| formula | symmetry | case | functional | remark | 900 K Seebeck coefficient when doped to 1e+18 carriers per cubic centimeter [μV/K] | 900 K Seebeck coefficient when doped to 1e+19 carriers per cubic centimeter [μV/K] | 900 K Seebeck coefficient when doped to 1e+20 carriers per cubic centimeter [μV/K] |
|---|---|---|---|---|---|---|---|
| cubic PbTe₂ | Pa-3, no. 205 | holes | r2SCAN + spin-orbit coupling | The undoped crystal's own electrons and holes change the coefficient by 10 μV/K or more up to 10¹⁹ per cm³ at 300 K, up to 10¹⁹ at 600 K and up to 10²⁰ at 900 K, and the second set's often at heavier doping and lower temperature too. Those values hang on the gap, and on giving electrons and holes the same relaxation time. r2SCAN can close a real gap. HSE06 gives these bands no gap | 56 | 65 | 104 |